First-principles data

TaV₂Sn (P4/mmm); r2SCAN meta-GGA; plasma frequency ω_p 2.64 eV; RMS Fermi velocity 3.01 ×10⁵ m/s; bulk resistivity × electron mean free path 22.6 ×10⁻¹⁶ Ω m²; minimum unscreened plasma frequency 2.48 eV; ω_p,max 2.72 eV; resistivity–mean free path product along the best axis 22.1 ×10⁻¹⁶ Ω m²
Dy₄Zn₅Ge₆ (Cmc2₁); r2SCAN meta-GGA; plasma frequency ω_p 1.34 eV; RMS Fermi velocity 4.21 ×10⁵ m/s; bulk resistivity × electron mean free path 124 ×10⁻¹⁶ Ω m²; minimum unscreened plasma frequency 1.01 eV; ω_p,max 1.54 eV; resistivity–mean free path product along the best axis 98.3 ×10⁻¹⁶ Ω m²